Calculations on Zr4CoAg3 (P4/mmm) with GGA-PBEsol yield a unit cell volume of 145.3 Å³, a number of atoms in the cell of 8 and a volume per atom of 18.16 Å³. Calculations on ordered Cd0.5Hg0.5Te0.375S0.125Se0.5 (R3m) with Stillinger-Weber (force field) yield a unit cell volume (hexagonal axes, 48 atoms) of 1426 Å³ and a volume per atom of 29.72 Å³. Calculations on La6Fe9Al4As (I4/mcm) with r²SCAN yield a cell volume V (80 atoms) of 1622 Å³. With r²SCAN, we obtain for Rb2BeCo2S4 (P42/nnm) a unit-cell volume (18 atoms) of 399.6 Å³ and a volume per atom of 22.20 Å³. With r²SCAN, we obtain for copper hydroxyfluoride (Pc) a unit cell volume of 72.08 Å³ and a number of atoms in the cell of 8. Calculations on La9O9(O3)(O2)4 (Cm) with r²SCAN yield a unit cell volume (Z = 2) of 909.4 Å³. Calculations on TiMn2Ga (Fm-3m) with GGA-PBEsol (remark: doubtful) yield a conventional cell volume (Z = 4) of 201.0 Å³. With GGA-PBE, we obtain for SnPbSi4C5Ge (Pm) a conventional cell volume of 171.1 Å³ and a number of atoms in the cell of 12. With PET-OMat-S (machine-learned potential), we obtain for WNi (Pm-3m) a unit cell volume of 26.97 Å³ and a number of atoms in the cell of 2. Calculations on NiTi2(PO4)3 (R-3c) with r2SCAN+U yield a cell volume V (hexagonal axes) of 1305 Å³ and a number of formula units Z of 6. Calculations on Pb5ZnS3Te3 (P3m1) with r²SCAN yield a volume of the unit cell of 352.5 Å³ and a number of formula units Z of 1. With r2SCAN+rVV10, we obtain for Bi2AsS (R-3m) a unit-cell volume (hexagonal axes) of 309.6 Å³, a number of atoms in the cell of 12 and a volume per atom of 25.80 Å³. Calculations on wurtzite Si0.5Ge0.5 with SevenNet-l3i5 (machine-learned potential) yield a cell volume of 87.68 Å³ and a number of atoms in the cell of 4. Calculations on Be2HgZn3Te6 (P3m1) with MACE-MPA-0 (machine-learned potential) yield a unit cell volume of 342.0 Å³, a number of atoms in the cell of 12 and a volume per atom of 28.50 Å³. With GGA-PBEsol, we obtain for Zr4NbN5 (R-3m) a volume of the unit cell (hexagonal axes) of 345.1 Å³ and a number of formula units Z of 3. Calculations on FrGaO2 (I-42d) with GGA-PBEsol yield a volume of the unit cell of 289.9 Å³ and a number of atoms in the cell of 16.